Simulation summary

With HSE06, we obtain for BeSnAsP (Cc) an electron complexity factor (HSE06) of 3.4, an effective mass m* of electrons along the axis of smallest mass from the HSE06 hybrid functional of 0.24 mₑ, an effective mass m* of electrons along the axis of largest mass from the HSE06 hybrid functional of 1.90 mₑ, a smallest HSE06-calculated vertical energy difference between the electron band and the next band near the CB edge of 0.05 eV, an assured electron complexity factor (HSE06) of 3.4 and an assured m*_DOS,e (HSE06) of 0.78 mₑ. With HSE06, we obtain for ZnSn2O3 (Imm2) an electron complexity factor (HSE06) of 2.3, an effective mass m* of electrons along the axis of smallest mass from the HSE06 hybrid functional of 0.40 mₑ, an effective mass m* of electrons along the axis of largest mass from the HSE06 hybrid functional of 0.68 mₑ, a smallest HSE06-calculated vertical energy difference between the electron band and the next band near the CB edge of 0.89 eV, an assured electron complexity factor (HSE06) of 2 and an assured m*_DOS,e (HSE06) of 0.78 mₑ. With HSE06, we obtain for tetragonal Ca₂LiOSb (P4/mmm, #123) an electron complexity factor (HSE06) of 1.3, an effective mass m* of electrons along the axis of smallest mass from the HSE06 hybrid functional of 0.10 mₑ, an effective mass m* of electrons along the axis of largest mass from the HSE06 hybrid functional of 0.40 mₑ, a smallest HSE06-calculated vertical energy difference between the electron band and the next band near the CB edge of 1.34 eV, an assured electron complexity factor (HSE06) of 1.3 and an assured m*_DOS,e (HSE06) of 0.23 mₑ. With HSE06, we obtain for monoclinic GaMgO₄Sc (P2/m, #10) an electron complexity factor (HSE06) of 1, an effective mass m* of electrons along the axis of smallest mass from the HSE06 hybrid functional of 0.35 mₑ, an effective mass m* of electrons along the axis of largest mass from the HSE06 hybrid functional of 0.50 mₑ, a smallest HSE06-calculated vertical energy difference between the electron band and the next band near the CB edge of 1.33 eV, an assured electron complexity factor (HSE06) of 1 and an assured m*_DOS,e (HSE06) of 0.41 mₑ.